DFT results

- MgSn3 (space group Pm-3m, #221): r2SCAN unit cell volume (Z = 1) 102.0 Å³
- MgLa2TiO6 (space group R-3, #148): PET-OMat-S (machine-learned potential) unit cell volume (hexagonal axes) 372.6 Å³, number of atoms in the cell 30
- Sr4N2Se (space group Cmcm, #63): r2SCAN unit cell volume 674.8 Å³, number of atoms in the cell 28
- ZnI2 (space group I-42d, #122): r2SCAN+rVV10 unit cell volume (Z = 4) 433.1 Å³